Computed values

crystal  space group  functional  result
orthorhombic CsI₃Cl₂  Amm2, #38  r²SCAN with spin-orbit coupling  r2SCAN spin splitting at the valence band maximum 201 meV; r2SCAN spin splitting at the conduction band minimum 36 meV; Rashba coupling strength α_R at the bottom of the conduction band in r2SCAN 0.31 eV Å; fraction of the CBM spin texture along a single axis (r2SCAN) 91 %; r2SCAN overall share of conduction-band-edge spins along a single axis 91 %
RbICl  I4/mmm  r²SCAN with spin-orbit coupling  r2SCAN spin splitting at the valence band maximum 0.000 meV; α_R (VBM, r2SCAN) 0.00 eV Å; r2SCAN spin splitting at the conduction band minimum 0.000 meV; Rashba coupling strength α_R at the bottom of the conduction band in r2SCAN 0.00 eV Å; valley splitting at the valence band maximum (r2SCAN) 0.000 meV
NiGeS  R3  r²SCAN with spin-orbit coupling  r2SCAN spin splitting at the valence band maximum 20 meV; r2SCAN spin splitting at the conduction band minimum 15 meV; valley splitting at the valence band maximum (r2SCAN) 20 meV
tetragonal KMgP  P4/nmm, #129  r²SCAN with spin-orbit coupling  r2SCAN spin splitting at the valence band maximum 0.000 meV; α_R (VBM, r2SCAN) 0.00 eV Å; r2SCAN spin splitting at the conduction band minimum 0.000 meV; Rashba coupling strength α_R at the bottom of the conduction band in r2SCAN 0.00 eV Å; valley splitting at the valence band maximum (r2SCAN) 0.000 meV